First-principles data

La3Pd20Ge6 [Fm-3m] by r2SCAN meta-GGA → electrons per atom (filled shells, Ge 4s) 1.3, band centre from the Fermi level (filled shells, Ge 4s) -9.94 eV, electrons per atom (filled shells, Ge 4p) 2.8, band centre from the Fermi level (filled shells, Ge 4p) -4.14 eV
ZrP2Se6 [R3], holes by HSE06 with spin–orbit coupling → Seebeck coefficient at 600 K (doping 1e+18 per cm³) 722 μV/K, Seebeck coefficient at 600 K (doping 1e+19 per cm³) 524 μV/K, Seebeck coefficient at 600 K (doping 1e+20 per cm³) 326 μV/K, Seebeck coefficient at 600 K (doping 1e+21 per cm³) 133 μV/K
Y2Ni4PtGe3 [P-4m2] by r2SCAN meta-GGA → absorption of a small sphere in water (400 to 700 nm) 23 μm²/μm³, absorption of a small sphere in water (700 to 1350 nm) 6.3 μm²/μm³
La2Pd2Ge [Immm] by r2SCAN meta-GGA → field gradient Vzz (La) 7.01 ×10²¹ V/m², field gradient's asymmetry (La) 0.87, quadrupole coupling size (La) 34.9 MHz, highest NQR line (La) 6.87 MHz, field gradient Vzz (Pd) 20.9 ×10²¹ V/m², field gradient's asymmetry (Pd) 0.06